{"formula": "Sn2 Y1 Zn2", "sg": "No. 129", "xc": "DFT (PBEsol)", "unit-cell volume [Å³]": 219.9, "number of formula units Z": 2}
{"formula": "C2 Mo1 Si2 Ti3", "sg": "No. 25", "xc": "DFT (PBEsol)", "unit-cell volume [Å³]": 105.5, "number of formula units Z": 1}
{"formula": "CuTaS3", "sg": "Pnma", "xc": "r2SCAN+rVV10", "unit-cell volume [Å³]": 388.2, "number of atoms in the cell": 20, "volume per atom [Å³]": 19.41}
{"formula": "Al1 Ba1 H1 Si1", "sg": "No. 156", "xc": "DFT (PBE)", "unit-cell volume (Z = 1) [Å³]": 85.23}
{"formula": "Cu1 Mn1 O6 Te1", "sg": "No. 102", "xc": "r2SCAN+U", "unit-cell volume (Z = 2) [Å³]": 187.0}
{"formula": "Rb1 Se2 Ti1", "sg": "No. 15", "xc": "DFT (PBEsol)", "unit-cell volume (16 atoms) [Å³]": 502.7, "volume per atom [Å³]": 31.42}
{"formula": "Cu2 Lu1", "sg": "No. 227", "xc": "DFT (r2SCAN)", "unit-cell volume (Z = 8) [Å³]": 380.8, "volume per atom [Å³]": 15.87}
{"formula": "S2 Se1 Te1 Zn4", "sg": "No. 8", "xc": "DFT (PBEsol)", "unit-cell volume (16 atoms) [Å³]": 353.0, "volume per atom [Å³]": 22.07}
{"formula": "Rb4TiPtCl12", "sg": "P-3m1", "xc": "PET-MAD-S 1.6+D3(BJ) (machine-learned potential)", "unit-cell volume (Z = 1) [Å³]": 479.9}
{"formula": "Cr1 Mn3", "sg": "No. 221", "xc": "DFT-LDA", "unit-cell volume [Å³]": 41.39, "number of formula units Z": 1, "volume per atom [Å³]": 10.35}
{"formula": "Cl1 Cs3 F2", "sg": "No. 164", "xc": "DFT (r2SCAN)", "unit-cell volume (Z = 1) [Å³]": 189.2, "volume per atom [Å³]": 31.54}
{"formula": "Cl4 Zr1", "sg": "No. 18", "xc": "r2SCAN+rVV10", "unit-cell volume [Å³]": 259.6, "number of formula units Z": 2, "volume per atom [Å³]": 25.96}
{"formula": "Ce1 Cr1 Cs1 O4", "sg": "No. 74", "xc": "r2SCAN+U", "unit-cell volume [Å³]": 453.0, "number of formula units Z": 4, "volume per atom [Å³]": 16.18}
{"formula": "Ag1 La1 N1", "sg": "No. 129", "xc": "hybrid DFT (HSE06)", "unit-cell volume [Å³]": 112.7, "number of atoms in the cell": 6, "volume per atom [Å³]": 18.78}
{"formula": "Ge4 Ir3 La2", "sg": "No. 63", "xc": "DFT (r2SCAN)", "unit-cell volume [Å³]": 706.0, "number of atoms in the cell": 36}
{"formula": "Al1 N2 Sc1", "sg": "No. 12", "xc": "PET-OMAD-S (machine-learned potential)", "unit-cell volume (16 atoms) [Å³]": 157.0}